Simulation summary

| formula | symmetry | functional | absorption of a small sphere in water (400 to 700 nm) [μm²/μm³] | absorption of a small sphere in water (700 to 1350 nm) [μm²/μm³] |
|---|---|---|---|---|
| TaVP | P-62m, No. 189 | r2SCAN | 9.5 | 3.0 |
| Ta2WB2 | P4/mbm, No. 127 | r2SCAN | 11 | 4.0 |
| VAl14 | P42/mnm, No. 136 | r2SCAN | 4.9 | 1.7 |
| CaAu11Si | C2/m, No. 12 | r2SCAN | 24 | 3.5 |
| Ba2PdAu | Fm-3m, No. 225 | r2SCAN | 17 | 11 |
| Ca2ZnIn3 | Cm, No. 8 | r2SCAN | 13 | 4.7 |
| Mo2PdPt3 | Pmm2, No. 25 | r2SCAN | 7.1 | 3.2 |
| CaSn3Se4 | Cmmm, No. 65 | r²SCAN+rVV10 | 9.1 | 2.4 |
| V4Re | R-3m, No. 166 | r2SCAN | 10 | 4.5 |
| La7In3 | Immm, No. 71 | r2SCAN | 17 | 4.5 |
| YbNi4Tl | F-43m, No. 216 | r2SCAN | 21 | 4.0 |
| Y2NiSi3 | P6/mmm, No. 191 | r2SCAN | 15 | 5.1 |
| FeNiRh4Ga2 | P4/mmm | r2SCAN | 12 | 3.3 |
| ScZrTi | P-3m1, No. 164 | r2SCAN | 14 | 4.1 |
| YCu3Al2 | P6/mmm | r2SCAN | 21 | 6.7 |
| CaPd3Ga5 | Cmcm, No. 63 | r2SCAN | 21 | 4.1 |
| MgPd4Te | Amm2, No. 38 | r2SCAN | 20 | 5.2 |
| Sr2PtAu3Zn4 | P-4m2 | r2SCAN | 24 | 4.3 |
| GaNbS2 | P-6m2, No. 187 | r2SCAN | 13 | 8.8 |
| SrLaMn2O6 | I-42m, No. 121 | r²SCAN+U | 15 | 19 |
| Ni4Rh4Pt | I4/mmm, No. 139 | r2SCAN | 9.8 | 2.6 |
| Sc5Pd4Au | P4/mmm, No. 123 | r2SCAN | 31 | 6.4 |
| BaAu2As2 | C2/m, No. 12 | r2SCAN | 15 | 4.6 |
| RuRh9Pt2 | P4/mmm, No. 123 | r2SCAN | 6.6 | 1.4 |
| YZr5N6 | C2/m, No. 12 | r2SCAN | 63 | 0.85 |
| Sn3Sb4 | R-3m, No. 166 | r²SCAN+rVV10 | 5.3 | 1.2 |
| CaAgAuAl2 | Imm2 | r2SCAN | 23 | 5.1 |
| Pd5Se | C2/m, No. 12 | r2SCAN | 17 | 4.1 |
| NaCePdSe3 | P21/m | r²SCAN+rVV10 | 13 | 6.3 |
| Ti3CTe3 | P21/m | r²SCAN+rVV10 | 14 | 6.0 |
| Ta2Ru5CuB2 | P4/mbm | r2SCAN | 8.2 | 3.6 |
| Sr2Pt3AuAs4 | P-4m2, No. 115 | r2SCAN | 24 | 5.9 |